Calculated properties

| Compound | Space group | Functional | Result |
|---|---|---|---|
| vanadium(III) chloride | R3̄ | rev-vdW-DF2 | unit cell volume (hexagonal axes) 528.5 Å³; number of atoms in the cell 24 |
| Sc₄ZrCd₅ | P4/mmm | BEEF-vdW | unit cell volume 224.7 Å³; number of formula units Z 1 |
| Sc5Co4Ni | P4/mmm | PBEsol | unit cell volume 146.4 Å³; number of atoms in the cell 10; volume per atom 14.64 Å³ |
| AgNCO | Cm | PBEsol+D3(BJ) | unit cell volume (Z = 8) 410.2 Å³; volume per atom 12.82 Å³ |